With r²SCAN with HSE06 band edges, we obtain for S on P's site in Li3P7 (P212121) (site 4a at 0.03 0.93 0.23) (remark: further charges may be stable) a 0–0 transition energy for hole capture starting from charge state -1 of 1.42 eV, a relaxation energy for hole capture in charge state -1 of 0.85 eV, a mean phonon energy E_ph for capture of a hole by the -1 charge state of 18 meV, a lower-bound Huang-Rhys factor for capture of a hole by the defect with charge -1 of 48.2, a classical NMP hole-capture barrier (initial charge state -1) of 0.10 eV and a luminescence band maximum for radiative capture of a hole by the defect with charge -1 of 0.57 eV.
Calculations on a F-on-S substitution (F_S) in 3R beta-copper(I) thiocyanate (No. 160) with r²SCAN with HSE06 band edges (remark: further charges may be stable) yield a ZPL (e⁻ capture at q = 0) of 2.37 eV, a relaxation energy E_rel (electron capture, initial charge 0) of 0.48 eV, an avg. phonon energy (e⁻ capture at q = 0) of 53 meV, a Huang–Rhys factor S (lower bound, electron capture, q = 0) of 9.1, a classical electron capture barrier for charge state 0 of 1.84 eV and a PL band maximum ħω_max for radiative capture of a CBM electron in charge state 0 of 1.88 eV.
With r²SCAN with HSE06 band edges, we obtain for Li on Sr's site in Sr2BN2F (Pnma) (site 4c at 0.18 0.25 0.52) (remark: further charges may be stable) a ZPL (e⁻ capture at q = 0) of 2.80 eV, a relaxation energy E_rel (electron capture, initial charge 0) of 0.63 eV, an avg. phonon energy (e⁻ capture at q = 0) of 55 meV, a Huang–Rhys factor S (lower bound, electron capture, q = 0) of 11.5, a classical electron capture barrier for charge state 0 of 1.85 eV and a PL band maximum ħω_max for radiative capture of a CBM electron in charge state 0 of 2.17 eV.
Calculations on Al vacancy in ZnAl2O4 spinel (Fd-3m) with r²SCAN with HSE06 band edges yield a ZPL (e⁻ capture at q = -2) of 3.01 eV, an avg. phonon energy (e⁻ capture at q = -2) of 72 meV and a PL band maximum ħω_max for radiative capture of a CBM electron in charge state -2 of 1.93 eV.